Computed values

crystal, space group, theory, Ti 3d projected DOS at the Fermi level (states/eV per Ti atom), Nb 4d projected DOS at the Fermi level (states/eV per Nb atom), Cu 3d projected DOS at the Fermi level (states/eV per Cu atom), Zn 3d projected DOS at the Fermi level (states/eV per Zn atom)
tetragonal Ti2NbCu2Zn5, P4/mbm, r2SCAN meta-GGA, 1.21, 0.85, 0.10, 0.014